Calculated properties

Compound	Symmetry	Method	Result
CdGeO3 ilmenite	R-3	r²SCAN+D3(BJ)-ATM	unit cell volume (hexagonal axes) 337.6 Å³; number of formula units Z 6
S4 Ti1 Zr1	P-4m2	PBEsol	unit cell volume 112.9 Å³; number of formula units Z 1
D022 Ni3Ta	I4/mmm	EAM (force field)	unit cell volume 94.83 Å³; number of atoms in the cell 8; volume per atom 11.85 Å³
Co1 Fe3 N1	Pm-3m	r2SCAN	unit cell volume (Z = 1) 53.60 Å³
tetragonal strontium nickel tungstate	-	r2SCAN	unit cell volume (20 atoms) 244.2 Å³
Al2 Bi2 Sn1	I4/mmm	vdW-DF-cx	unit cell volume (Z = 2) 265.5 Å³
As2 Fe1 V1	P2₁/m	r2SCAN	unit cell volume 122.0 Å³; number of formula units Z 2
Cl5 K4 Na1	R-3m	r²SCAN+rVV10	unit cell volume (hexagonal axes) 853.2 Å³; number of formula units Z 3; volume per atom 28.44 Å³
Cl4 Cu1 Y1	Pc	r²SCAN+D4	unit cell volume 298.0 Å³; number of formula units Z 2
MoRu2Ni	P4/mmm	HSE03	unit cell volume 52.14 Å³; number of formula units Z 1
Co3 Ga2 Ge2	Immm	r2SCAN	unit cell volume 181.9 Å³; number of formula units Z 2; volume per atom 12.99 Å³
Si1 Ti1 Y1	P4/nmm	PET-OMat-S (machine-learned potential)	unit cell volume (Z = 2) 123.4 Å³